Calculated properties

According to PBEsol with spin–orbit coupling, the Y-Zn-Sn compound YZnSn2 [No. 129] has a TCR at 300 K of 0.34 % per K, a specific electrical resistance at 77 K of 6.9 μΩ-cm, a ρ_wire (8 nm, 300 K, best of three axes) of 47 μΩ-cm, an electronic mean free path λ at T = 300 K weighted by contribution to the current of 5.4 nm, a τ_Drude (300 K) of 6.3 fs and a Wiedemann–Franz electronic thermal conductivity at 300 K of 23 W m⁻¹ K⁻¹.
According to r²SCAN+rVV10, the MoP(10-11) (P-6m2)/IrF3(0001) (R-3c) interface has a minimum distance across the interface d_min of 2.12 angstrom and a dipole-induced potential shift at the interface of -2.33 eV.
At the r²SCAN+rVV10 and r²SCAN level, Cu2MgGeTe4 [No. 121] shows a Fröhlich α (electrons) of 0.105, an Eb (electron polaron) of 3.0 meV, a polaron effective mass m*p (electron) of 0.30 m0, a valence-band Fröhlich constant of 0.134, a polaron binding energy for holes of 3.8 meV and an effective LO phonon energy ħω_LO of 29 meV.
At the r²SCAN+rVV10 level, non-crystalline Ge25Si32Se43 (at.%) (remark: a learned potential made the glass; this method failed its lab check; its conductivities tend to be low) shows a thermal conductivity (Allen-Feldman, 300 K) of 0.212 W m⁻¹ K⁻¹ and a thermal diffusivity κ/(ρc) at 300 K of 0.148 mm²/s.
At the r²SCAN+U level, MnInGaF6 (manganese indium gallium fluoride) [No. 149] shows a phonon free energy at 50 K of 44 meV per atom, a phonon free energy at 100 K of 40 meV per atom, a phonon free energy at 200 K of 22 meV per atom, a phonon free energy at 298 K of -4 meV per atom, a phonon free energy at 600 K of -126 meV per atom and a phonon free energy at 1000 K of -346 meV per atom.
At the r2SCAN meta-GGA level, the 237Np Mössbauer spectrum of Li2CdNpF8 (lithium cadmium neptunium fluoride) [No. 82] shows a Np isomer shift relative to NpAl2 of -6 mm/s.
According to r2SCAN meta-GGA, the Ti-Ta-Mo compound TiTa6Mo5 [No. 65] has an average volume per atom of 16.8 Å3/atom.
At the r2SCAN meta-GGA level, Zr2P (zirconium phosphide) [No. 62] shows a bulk modulus K of 128 GPa.
According to r2SCAN meta-GGA, the Mn-Fe-Co compound MnFeCo14 [No. 65] has a net magnetization of 2.07 μB/atom.
According to r2SCAN meta-GGA, Ca3Zn(SeO3)4 [I41/a] has an average volume of calcium atoms by Bader partitioning of 12.1 Å^3, an average volume of zinc atoms by Bader partitioning of 11.5 Å^3, an average volume of selenium atoms by Bader partitioning of 18.1 Å^3 and an average volume of oxygen atoms by Bader partitioning of 16.5 Å^3.
According to r2SCAN meta-GGA, Ba12SrCa6 [R-3] has a net magnetization of 0.04 μB/atom.
According to r2SCAN meta-GGA, the La-Zr-Ir-Ga compound La2ZrIr4Ga3 [No. 115] has a volume-normalised absorption cross-section of a small spherical particle in water over 400–700 nm of 13 μm²/μm³ and a volume-normalised absorption cross-section of a small spherical particle in water over 700–1350 nm of 4.8 μm²/μm³.
At the r²SCAN+U+rVV10 level, CsMnRuCl6 [P312] shows a μ0M of 0.17 T.
According to r2SCAN meta-GGA, Fr3La(AsO4)2 [No. 164] has a n(La 5d) per atom summed over filled states of 1.2, a VBM-referenced center of mass of the occupied La 5d partial DOS of -2.83 eV, a n(La 4f) per atom summed over filled states of 0.2, a VBM-referenced center of mass of the occupied La 4f partial DOS of -1.72 eV, a n(As 4s) per atom summed over filled states of 0.5 and a VBM-referenced center of mass of the occupied As 4s partial DOS of -7.51 eV.
According to HSE06 hybrid DFT, Rb2UTaS6 (rubidium uranium tantalum sulfide) [No. 166] has a computed electronic band gap of 0.79 eV.
According to r2SCAN meta-GGA, the Nb-Mo compound Nb9Mo [No. 11] has an average volume of niobium atoms by Bader partitioning of 17.6 Å^3 and an average volume of molybdenum atoms by Bader partitioning of 19.1 Å^3.